DFT results

With r2SCAN+rVV10, we obtain for AgGa2Br8 [C2/m] a density of states effective mass for electrons of 13 m₀, an effective conduction band density of states (300 K) of 1.2e+21 per cm³, an energy distance to the next-lowest conduction band with the same spin orientation of 2.88 eV, an effective hole mass of 18 m₀, a density of states effective mass of holes of 12 m₀ and a N_V (300 K) of 9.8e+20 per cm³.
Calculations on ErPdAl [P-62m] with r²SCAN (remark: 4f levels left out) yield a calculated E_g of 0.0 eV.
Calculations on CdO₆STi [P3̄1c] with DD-RSH-CAM yield a calculated E_g of 5.1 eV.
With LDA, we obtain for L12 TiPt3 [Pm-3m] a softest optical mode frequency at q = 0 (negative if unstable) of 107.1 cm⁻¹.
With derived from r2SCAN and from diffusion Monte Carlo on cohesion (with LDA's fixed nodes), we obtain for B₃O₆Sc [C2] a DMC atomization energy per unit volume of 0.594 eV/Å³.
With PBEsol, we obtain for CdHg₄Mg₂S₇ [R3m] a softest optical mode frequency at q = 0 (negative if unstable) of 16.95 cm⁻¹.
Calculations on CaCoF₄ [I4₁/a] with r2SCAN+U and HSE06 yield a total (electronic + ionic) dielectric constant of 16.
With PBEsol+DMFT at 600 K with a fixed double counting, we obtain for Co₃Mg₁₂Ru₅ [R3] (double counting: fixed, bands: pbesol, kelvin: 600) a spectral weight on magnetic ions normalised to the total at the poorer edge of the DMFT energy gap, assigned 0 if there is no gap or a broad band sets it of 0.00 %.
With r²SCAN, we obtain for CaRhSn₅ [P4/mmm] a DOS(E_F) of 0.31 per eV per atom.
With r²SCAN, we obtain for MnO₂Se₂Y₂ [P4̄m2] an electric field gradient V_zz at Y of 7.23 ×10²¹ V/m², an Y quadrupolar asymmetry parameter η_Q of 0.14, an electric field gradient V_zz at Mn of -1.62 ×10²¹ V/m², a Mn quadrupolar asymmetry parameter η_Q of 0.00, a magnitude of C_Q(Mn) of 12.9 MHz and a highest pure quadrupole resonance frequency of manganese of 3.87 MHz.
With r2SCAN with the gap of HSE06, with independent particles, we obtain for S₂SeZn₃ [P3m1] a n_max at 532 nm of 2.51.
With r2SCAN+D4, we obtain for CLaO (010) [C2/m] (7.9 Å thick layer) a surface electron affinity χ of 1.5 eV.
With r2SCAN+rVV10 with HSE06 band edges, we obtain for Ni on the Bi site in tetradymite (Bi₂STe₂) an E_ZPL (electron capture, initial charge 0) of 0.55 eV, a reorganisation energy λ for electron capture by a centre of charge 0 of 0.37 eV, an average vibrational quantum for electron capture by a centre of charge 0 of 20 meV, a Huang–Rhys factor (lower bound) for electron capture in the 0 charge state of 18.4 and a classical activation energy for non-radiative electron capture by a centre of charge 0 of 0.02 eV.
With r²SCAN, we obtain for AuGdNi₄ [F4̄3m] a density of states at the Fermi level with spin-orbit coupling of 0.82 per eV per atom.
Calculations on In₂Pd₂Sc [P3̄m1] with r²SCAN yield a colour parameter L* of 76, a CIE a* of 2, a b* of 2 and a C*_ab of 3.
Calculations on cubic LuMg(111) deposited on 413 MAX phase AlTi₄N₃(0001) with r2SCAN+rVV10 yield a W_sep of 2.89 J/m², a shortest distance across the interface of 2.88 Å and a work function difference (LuMg minus AlTi₄N₃) of -1.11 eV.
Calculations on In₃K₃O₈Rh [R3̄m] with r²SCAN yield a ΔE_hull of 18 meV/atom, an energy of cohesion of 4.16 eV/atom and a density of 5.14 g/cm^3.
With vdW-DF3-opt2, we obtain for IrRbTe₂ [P6₃/mmc] a softest optical mode frequency at q = 0 (negative if unstable) of 25.51 cm⁻¹.
Calculations on NpPS₄ [I4₁/acd] with r²SCAN yield a formation energy from the elements of -1.2 eV/atom.
Calculations on Co₄RuZr₅ [P4/mmm] with r²SCAN yield a real part of the dielectric function at 633 nm of 8.1 and an optical dielectric constant (imaginary part, 633 nm) of 17.
Calculations on electrons in Cd3TeO6 [R-3] with HSE06 + spin-orbit coupling yield a Seebeck coefficient S at T = 600 K and doping concentration 1e+18 cm⁻³ of -410 μV K⁻¹, a Seebeck coefficient S at T = 600 K and doping concentration 1e+19 cm⁻³ of -219 μV K⁻¹ and a Seebeck coefficient S at T = 600 K and doping concentration 1e+20 cm⁻³ of -73 μV K⁻¹.
Calculations on Ag₂AuInMg₂Sc₂ [P4̄m2] with r²SCAN yield a reflectance dip wavelength of 460 nm and a reflectivity at the dip wavelength of 35 %.
With r²SCAN, we obtain for Fe₂LiN₃Yb₂ [C2/c] a magnitude of m_s(Fe) with SOC of 2.22 Bohr magnetons.
Calculations on Sm on the Ba site in rock-salt barium telluride [Fm3̄m] with r2SCAN+rVV10 with HSE06 band edges (remark: 4f levels left out) yield a (+1/0) level relative to the valence band maximum of 2.26 eV and a (+1/0) level's depth below the conduction band minimum of 0.04 eV.